{"formula": "BaRhP", "sg": "Cmce", "xc": "r2SCAN", "real dielectric function ε1(633 nm)": -0.99, "imaginary dielectric function ε2(633 nm)": 8.1}
{"formula": "cubic Fe4MnY", "sg": "F-43m", "xc": "r2SCAN", "real dielectric function ε1(633 nm)": -4.0, "imaginary dielectric function ε2(633 nm)": 24}
{"formula": "NiSc6Se5", "sg": "C2/m", "xc": "r2SCAN", "real dielectric function ε1(633 nm)": 4.1, "imaginary dielectric function ε2(633 nm)": 6.3}
{"formula": "HfIrSn", "sg": "P-62m", "xc": "r2SCAN", "real dielectric function ε1(633 nm)": 19, "imaginary dielectric function ε2(633 nm)": 17}
{"formula": "orthorhombic Au4Ba3", "sg": "Cmcm", "xc": "r2SCAN", "real dielectric function ε1(633 nm)": -4.2, "imaginary dielectric function ε2(633 nm)": 14}
{"formula": "tetragonal CuHfIr2", "sg": "P4/mmm", "xc": "r2SCAN", "real dielectric function ε1(633 nm)": 9.8, "imaginary dielectric function ε2(633 nm)": 31}
{"formula": "tetragonal Ag4CuY5", "sg": "P4/mmm", "xc": "r2SCAN", "real dielectric function ε1(633 nm)": -3.7, "imaginary dielectric function ε2(633 nm)": 6.3}
{"formula": "Sc2AsSe", "sg": "Pmmn", "xc": "r2SCAN", "real dielectric function ε1(633 nm)": 6.0, "imaginary dielectric function ε2(633 nm)": 4.8}
{"formula": "orthorhombic NiPdZr4", "sg": "Cmmm", "xc": "r2SCAN", "real dielectric function ε1(633 nm)": -6.9, "imaginary dielectric function ε2(633 nm)": 24}
{"formula": "orthorhombic CrFeRh2", "sg": "Pmmm", "xc": "r2SCAN", "real dielectric function ε1(633 nm)": -6.1, "imaginary dielectric function ε2(633 nm)": 37}
{"formula": "cubic Ir4NaP12", "sg": "Im-3", "xc": "r2SCAN", "real dielectric function ε1(633 nm)": 14, "imaginary dielectric function ε2(633 nm)": 1.8}
{"formula": "hexagonal Co3Ge", "sg": "P6_3/mmc", "xc": "r2SCAN", "real dielectric function ε1(633 nm)": -6.4, "imaginary dielectric function ε2(633 nm)": 23}